Simulation summary

HSE06 with spin–orbit coupling predicts that the In0.8125Ga0.1875As0.375P0.625/InxGa1−xAs (x = 0.75) heterojunction, pseudomorphic on InP(001) has an electron barrier from the first layer into the second of -0.300 eV, a hole barrier from the first layer into the second of -0.306 eV, a calculated first layer's gap of 1.05 eV and a calculated second layer's gap of 0.448 eV.

HSE06 with spin–orbit coupling predicts that the GaAs1−xSbx (x = 0.6875)/Al0.3125Ga0.6875As0.4375Sb0.5625 heterojunction, pseudomorphic on InP(001) has an electron barrier from the first layer into the second of 0.210 eV, a hole barrier from the first layer into the second of 0.265 eV, a calculated first layer's gap of 0.652 eV and a calculated second layer's gap of 1.13 eV.

HSE06 with spin–orbit coupling gives the Al0.3125Ga0.6875As0.8125Sb0.1875/AlAs heterojunction, pseudomorphic on In0.1875Al0.8125As(001) an electron barrier from the first layer into the second of -0.110 eV, a hole barrier from the first layer into the second of 0.601 eV, a calculated first layer's gap of 1.38 eV and a calculated second layer's gap of 1.87 eV.

HSE06 with spin–orbit coupling predicts that Al0.5625Ga0.4375N/Al0.1875Ga0.8125N on AlN(0001) has an electron barrier from the first layer into the second of -0.473 eV, a calculated first layer's gap of 4.539 eV and a calculated second layer's gap of 3.693 eV.

HSE06 with spin–orbit coupling gives the Ge/Zn0.625Mg0.375S0.25Se0.75 heterojunction, pseudomorphic on Ge(110) (remark: this method failed a lab check: barrier for electrons) an electron barrier from the first layer into the second of 0.109 eV.

HSE06 with spin–orbit coupling gives GaN/Al0.75Ga0.25N on Al0.625Ga0.375N(0001) an electron barrier from the first layer into the second of 0.926 eV, a calculated first layer's gap of 3.293 eV and a calculated second layer's gap of 4.858 eV.

HSE06 with spin–orbit coupling predicts that the InP/In0.75Al0.25As0.5625P0.4375 heterojunction, pseudomorphic on InP(110) has an electron barrier from the first layer into the second of 0.080 eV, a hole barrier from the first layer into the second of -0.161 eV, a calculated first layer's gap of 1.384 eV and a calculated second layer's gap of 1.303 eV.

HSE06 with spin–orbit coupling gives Hg0.5Mg0.5Se0.75Te0.25/ZnTe on GaSb(001) an electron barrier from the first layer into the second of 1.324 eV, a hole barrier from the first layer into the second of -0.511 eV, a calculated first layer's gap of 1.146 eV and a calculated second layer's gap of 1.959 eV.